a-SiO₂/largely crystalline HfO₂ stack with a dipole layer of 75% Ga/25% Sc oxide by r2SCAN with HSE06's opening (remark: a learned potential made the glass) => calculated slab band gap 4.977 eV